{"formula": "Al3 As2 Ga1 P2", "sg": "Pm", "case": "-1.5% strain applied along the [010] axis", "xc": "HSE06@PBE", "computed energy band gap [eV]": 1.97}